| formula | symmetry | method | electron–hole binding energy of the lowest direct excitonic state [eV] | BSE refractive index at 589 nm |
|---|---|---|---|---|
| AgCa₂LiF₆ | No. 146 | HSE06+BSE | 2.283 | 1.567 |